Simulation summary

ordered In2Te2Se0.5S0.5 (P3m1, trigonal); r²SCAN+rVV10; volume of the unit cell (10 atoms): 317.8 Å³
Al11Tc4 (P-1, triclinic); r2SCAN; volume of the unit cell (15 atoms): 224.2 Å³; volume per atom: 14.95 Å³
PbSnC2 (P3m1, trigonal); r²SCAN+rVV10; unit-cell volume (16 atoms): 286.3 Å³
Nb2Se3 (P21/m, monoclinic); r²SCAN+rVV10; conventional cell volume (10 atoms): 202.6 Å³; volume per atom: 20.26 Å³